First-principles data

With HSE06, we obtain for rhombohedral chromium fluoride (CrF₃) (R-3c) a cell volume (hexagonal axes, Z = 6) of 299.0 Å³.
Calculations on K2SrMgBi2 (P-4m2) with AM05 yield a unit cell volume (6 atoms) of 234.3 Å³.
Calculations on OsAlB (Cmcm) with r2SCAN yield a cell volume V (Z = 4) of 134.4 Å³.
With r2SCAN, we obtain for epsilon-OTi a unit cell volume (6 atoms) of 61.86 Å³ and a volume per atom of 10.31 Å³.